compound & symmetry & method & result \\
\hline
Ca(PF$_6$)$_2$ & P$\bar{4}$m2 & r2SCAN+rVV10 & exfoliation energy per unit area 10.0 meV/Å²; energy cost per atom of exfoliating a layer 17 meV per atom; monolayer IP 10.89 eV; monolayer electron affinity 1.79 eV \\
C$_6$H$_8$Li$_2$O$_4$ & P$\bar{1}$ & r2SCAN+rVV10 & exfoliation energy per unit area 8.6 meV/Å²; energy cost per atom of exfoliating a layer 6 meV per atom; monolayer IP 6.12 eV; monolayer electron affinity 0.55 eV; geometric thickness of one layer (without vdW radii) 10.28 angstrom \\
Si$_4$B$_6$O$_{17}$ & C2 & r2SCAN+rVV10 & exfoliation energy per unit area 5.0 meV/Å² \\
Gd$_2$C$_2$BrCl & Cm & r2SCAN+rVV10 & exfoliation energy per unit area 14.1 meV/Å²; energy cost per atom of exfoliating a layer 31 meV per atom; N(E$_F$) of the monolayer 0.27 per eV per atom; single-layer band overlap 0.46 eV; ΔV$_{vac}$ across the monolayer 0.02 eV \\
Ra(NH$_3$)$_2$(BH$_4$)$_2$ & Pnc2 & r2SCAN+rVV10 & exfoliation energy per unit area 15.1 meV/Å²; energy cost per atom of exfoliating a layer 23 meV per atom; exfoliation energy E$_{exf}$ with the layer frozen at its bulk geometry 18.6 meV/Å² \\
Si$_2$Te$_2$I & P$\bar{1}$ & r2SCAN+rVV10 & exfoliation energy per unit area 12.0 meV/Å²; energy cost per atom of exfoliating a layer 55 meV per atom; exfoliation energy from a more stable stacking 12.7 meV/Å² \\
Bi$_3$B$_5$O$_{12}$ & Pnma & r2SCAN+rVV10 & exfoliation energy per unit area 70.13 meV/Å² \\
WTe3 & P21/c & r2SCAN+rVV10 & exfoliation energy per unit area 21.6 meV/Å²; energy cost per atom of exfoliating a layer 82 meV per atom; monolayer IP 4.58 eV; monolayer electron affinity 4.49 eV \\
SnP2O6F2 & P-3 & r2SCAN+rVV10 & exfoliation energy per unit area 13.3 meV/Å²; energy cost per atom of exfoliating a layer 26 meV per atom; monolayer IP 8.97 eV \\
GeAsSe & Pnna & r2SCAN+rVV10 & exfoliation energy per unit area 17.9 meV/Å²; energy cost per atom of exfoliating a layer 77 meV per atom; monolayer IP 5.94 eV; monolayer electron affinity 3.69 eV \\
Ti3VSe8 & R-3m & r2SCAN+rVV10 & exfoliation energy per unit area 19.7 meV/Å²; energy cost per atom of exfoliating a layer 70 meV per atom; exfoliation energy from a more stable stacking 22.1 meV/Å²; N(E$_F$) of the monolayer 0.31 per eV per atom; work function W of the 2D sheet 5.57 eV \\
Ta$_5$Se$_{11}$ & Cmcm & r2SCAN+rVV10 & exfoliation energy per unit area 27.2 meV/Å² \\
Hf2SeS3 & P-3m1 & r2SCAN+rVV10 & exfoliation energy per unit area 17.9 meV/Å²; energy cost per atom of exfoliating a layer 69 meV per atom; monolayer IP 6.42 eV; monolayer electron affinity 5.18 eV \\
Ti$_2$Se$_3$S & P$\bar{3}$m1 & r2SCAN+rVV10 & exfoliation energy per unit area 21.4 meV/Å²; energy cost per atom of exfoliating a layer 76 meV per atom; work function W of the 2D sheet 5.56 eV; geometric thickness of one layer (without vdW radii) 3.09 angstrom; single-layer strain on separation from the parent crystal 0.0 % \\
Al2S3 & Cmc21 & r2SCAN+rVV10 & exfoliation energy per unit area 17.1 meV/Å²; energy cost per atom of exfoliating a layer 36 meV per atom; monolayer IP 7.21 eV; monolayer electron affinity 3.60 eV \\
La$_4$P$_2$I$_3$ & P$\bar{3}$m1 & r2SCAN+rVV10 & exfoliation energy per unit area 14.35 meV/Å² \\
NiCo$_3$O$_8$ & R$\bar{3}$m & r2SCAN+U+rVV10 & exfoliation energy per unit area 22.55 meV/Å² \\
SbPO$_4$ & P2$_1$/m & r2SCAN+rVV10 & exfoliation energy per unit area 32.4 meV/Å²; energy cost per atom of exfoliating a layer 86 meV per atom; exfoliation energy E$_{exf}$ with the layer frozen at its bulk geometry 39.0 meV/Å² \\
CuGa$_2$(SeO$_3$)$_4$ & P2$_1$/c & r2SCAN+U+rVV10 & exfoliation energy per unit area 20.1 meV/Å²; exfoliation energy excluding the vdW contribution 6 meV/Å² \\
Y$_2$GeI$_2$ & R$\bar{3}$m & r2SCAN+rVV10 & exfoliation energy per unit area 13.9 meV/Å²; energy cost per atom of exfoliating a layer 43 meV per atom; monolayer IP 4.73 eV \\
HgInSBr & P3m1 & r2SCAN+rVV10 & exfoliation energy per unit area 14.9 meV/Å²; energy cost per atom of exfoliating a layer 49 meV per atom; exfoliation energy from a more stable stacking 15.2 meV/Å²; ΔV$_{vac}$ across the monolayer 0.53 eV \\
Ba$_2$RhIn & Cm & r2SCAN+rVV10 & exfoliation energy per unit area 30.7 meV/Å²; energy cost per atom of exfoliating a layer 143 meV per atom; N(E$_F$) of the monolayer 1.04 per eV per atom; work function W of the 2D sheet 2.40 eV; M$_{tot}$ (monolayer) 0.69 μB per formula unit \\
Sr$_2$CdI$_6$ & P$\bar{3}$1m & r2SCAN+rVV10 & exfoliation energy per unit area 9.7 meV/Å²; energy cost per atom of exfoliating a layer 58 meV per atom; exfoliation energy from a more stable stacking 10.1 meV/Å² \\
beta-InSe & P63/mmc & r2SCAN+rVV10 & exfoliation energy per unit area 15.3 meV/Å² \\